At the GGA-PBE level, Al3CuTi2 (Cm) shows a unit cell volume (Z = 2) of 184.5 Å³ and a volume per atom of 15.38 Å³. At the MACE-MPA-0 (machine-learned potential) level, RuZr6S (P-1) shows a unit cell volume (Z = 1) of 167.8 Å³.